BaRu2Sb2 (I4/mmm)
functional: PBEsol with the coupling to phonons
Sommerfeld coefficient: 4.31 mJ/(mol K²)

GaCu2Ba (R-3m, #166)
functional: PBEsol with the coupling to phonons
Sommerfeld coefficient: 6.95 mJ/(mol K²)